DFT results

Formula & Space group & System & Method & Remark & Result \\
\hline
C25H30Ag2B2F8N10O2 & P1 & - & r²SCAN+rVV10 & - & nearest neighbours (O–H) 0.97 Å; nearest neighbours (C–H) 1.07 Å; nearest neighbours (C–N) 1.15 Å; nearest neighbours (N–N) 1.34 Å; nearest neighbours (B–F) 1.40 Å; nearest neighbours (Ag–N) 2.16 Å \\
Cs2PtSe16 & P-4b2 & - & r²SCAN+rVV10 & - & volume 30 Å³ per atom \\
Fr2Se2S & Cmc21 & - & PBEsol & - & shear modulus (Hill average) 4.66 GPa; Young's modulus (Hill average) 12.19 GPa; highest zone-centre vibration of the computed cell 352.4 cm⁻¹; Poisson's ratio (Hill average) 0.308; longitudinal speed of sound in a polycrystal 1.735 km/s; transverse speed of sound in a polycrystal 0.914 km/s \\
Zr6BBi2 & P-62m & - & r²SCAN & - & interband ε2 (3 eV) 15; interband ε2 (5 eV) 9.5 \\
VSiO(PO4)2 & P4/ncc & - & HSE06 & - & sizes of the largest moments within atomic spheres (V) 0.72 μB; sizes of the largest moments within atomic spheres (O) 0.12 μB \\
Mg2FeCoGe2 & Ibam & - & r²SCAN & - & states at the Fermi level per eV per atom of its element (Fe 3d) 0.33; states at the Fermi level per eV per atom of its element (Co 3d) 0.52; states at the Fermi level per eV per atom of its element (Ge 4s) 0.019; states at the Fermi level per eV per atom of its element (Ge 4p) 0.21 \\
hexagonal Y2O2S & P-3m1 & calculated at 300 K & r²SCAN & - & lattice thermal conductivity 16 W/(m K); isotopically pure lattice thermal conductivity 16 W/(m K); lattice thermal conductivity in 100 nm grains 9.0 W/(m K); lattice thermal diffusivity 7.5 mm²/s; isochoric heat capacity 2.12 MJ/(m³ K); heat capacity weighted anharmonic linewidth percent of frequency 1.1 \\
MgCdO2 & R3m & interstitial Mg (Mg_{i}), in the growth environment that most promotes this defect & r²SCAN with HSE06 band edges & further charges may be stable & formation energy with Fermi level in mid gap 0.56 eV \\